crystal	space group	theory	unit cell volume (32 atoms) [Å³]	volume per atom [Å³]
Mg$_{4}$N$_{2}$HF	Imma	r2SCAN	352.1	11.00